Hf3Cu2Zn7 (R-3m); r²SCAN; K0 129 GPa
orthorhombic Ga2InN3 (Cmc21, orthorhombic); r²SCAN; largest ωLO among the polar modes 704 1/cm
tetragonal MoSi2 (110) on top of trigonal BaMg2As2 (0001); r2SCAN+rVV10 (remark: this method failed a lab check: work of separation); ideal work of separation (W_sep) 1.51 J/m²
KLiS (P4/nmm), at 300 K; r²SCAN; lattice thermal conductivity κL of an individual 100 nm crystallite along the a axis 2.9 W/mK; lattice contribution to the thermal conductivity along b within one grain of size 100 nm 2.9 W/mK; phonon thermal conductivity in the c direction inside one 100 nm grain 1.6 W/mK
Rb2LiIrO6 (Fm-3m); evGW0@PBEsol; calculated direct gap Eg,dir 1.554 eV; median energy of optical excitations 3.159 eV
monoclinic AlFe3 (P2/m, monoclinic); r²SCAN; cell volume per atom 12.2 Å^3/atom
monoclinic Cr2Se6U (C2/m, monoclinic); r2SCAN+rVV10; principal EFG component Vzz at the Cr site 1.26 ×10²¹ V/m²; Cr quadrupolar asymmetry parameter ηQ 0.22; magnitude of CQ(Cr) 4.58 MHz; max. NQR freq. (Cr) 2.31 MHz
monoclinic Br8KScSn2 (P2/m, monoclinic); r2SCAN+rVV10; per-atom electron population of the occupied K(3p) states 6.0; normalized first moment of the occupied K 3p projected density of states about the VBM -12.51 eV; per-atom electron population of the occupied Sc(3d) states 1.5; per-atom electron population of the occupied Sn(5s) states 2.0; normalized first moment of the occupied Sn 5s projected density of states about the VBM -5.06 eV; per-atom electron population of the occupied Sn(5p) states 1.4
tetragonal Ga2GeHf (I4/mmm, tetragonal); r²SCAN; bare conduction-electron plasma energy Ep 6.51 eV; minimum unscreened plasma energy over polarizations 6.29 eV; lowest volume plasmon energy Ep 16.43 eV; plasmonic figure of merit −ε′/ε″ at 633 nm 0.01; αs (opaque sample) 34 %; visible transmittance T_vis at a film thickness of 10 nm 12 %
VP5O15 (P21/m); HSE06; calculated direct gap Eg^dir 1.75 eV
monoclinic Bi5Ca2In5 (C2/m, monoclinic); r2SCAN+rVV10; mean energy of the filled bismuth 6p states measured from the Fermi level -2.54 eV
orthorhombic MgNa2S2 (Ibam, orthorhombic); HSE06; calculated band gap Eg 3.81 eV